First-principles data

At the DFT (r2SCAN) level, AuGaY [P6̄m2, hexagonal] shows a spectral position of the reflectivity minimum of 400 nm and a reflectance at the local minimum of the reflection spectrum of 36 %.